Simulation summary

RhPt14Sb (Cmmm); r2SCAN; total DOS at the Fermi energy calculated with SOC: 1.03 per eV per atom
TlCuPu2O8 (Cmmm); r2SCAN; total DOS at the Fermi energy calculated with SOC: 0.13 per eV per atom
CsHg2F7 (Cmmm); r2SCAN+rVV10; total DOS at the Fermi energy calculated with SOC: 0.28 per eV per atom
EuPdPtAl2 (P4/nmm); r2SCAN; total DOS at the Fermi energy calculated with SOC: 0.83 per eV per atom
La2RhCu3Sn4 (P-4m2); r2SCAN; total DOS at the Fermi energy calculated with SOC: 0.46 per eV per atom
CaCuAuSi2 (I-4m2); r2SCAN; total DOS at the Fermi energy calculated with SOC: 0.27 per eV per atom
Ca2AuZn6 (P-3m1); r2SCAN; total DOS at the Fermi energy calculated with SOC: 0.48 per eV per atom
Sc8SbAs3Te4 (R-3m); r2SCAN; total DOS at the Fermi energy calculated with SOC: 0.47 per eV per atom
Pu2Rh3P (R-3m); r2SCAN; total DOS at the Fermi energy calculated with SOC: 0.66 per eV per atom
Ba2Ir3O10 (C2/m); r2SCAN; total DOS at the Fermi energy calculated with SOC: 0.29 per eV per atom
Ni9IrGa2 (P4/mmm); r2SCAN; total DOS at the Fermi energy calculated with SOC: 0.95 per eV per atom
CoPt8 (I4/mmm); r2SCAN; total DOS at the Fermi energy calculated with SOC: 1.07 per eV per atom; cohesive energy with SOC: 5.16 eV atom⁻¹
Sr2CuAu6Al (C2/m); r2SCAN; total DOS at the Fermi energy calculated with SOC: 0.37 per eV per atom
LaYbS3 (Cmcm); r2SCAN; total DOS at the Fermi energy calculated with SOC: 0.23 per eV per atom
YScTeS (R3m); r2SCAN; total DOS at the Fermi energy calculated with SOC: 0.12 per eV per atom
Ti3Mo2Au (P4/mmm); r2SCAN; total DOS at the Fermi energy calculated with SOC: 0.91 per eV per atom
HfPdGa2 (P4/mmm); r2SCAN; total DOS at the Fermi energy calculated with SOC: 0.40 per eV per atom
Ca2AuSn2 (C2/m); r2SCAN; total DOS at the Fermi energy calculated with SOC: 0.29 per eV per atom
Y6PtP2Se3 (C2/m); r2SCAN; total DOS at the Fermi energy calculated with SOC: 0.51 per eV per atom
MnCu4Sn (F-43m); r2SCAN; total DOS at the Fermi energy calculated with SOC: 0.15 per eV per atom
Pd3IrSe8 (R-3m); r2SCAN+rVV10; total DOS at the Fermi energy calculated with SOC: 0.39 per eV per atom
cubic Laves phase YbIr2; r2SCAN; total DOS at the Fermi energy calculated with SOC: 2.89 per eV per atom
Y3Co2Pt (P4/mmm); r2SCAN; total DOS at the Fermi energy calculated with SOC: 0.37 per eV per atom; cohesive energy with SOC: 4.94 eV atom⁻¹
Ir5CuAl4 (P4/mmm); r2SCAN; total DOS at the Fermi energy calculated with SOC: 0.25 per eV per atom; cohesive energy with SOC: 5.81 eV atom⁻¹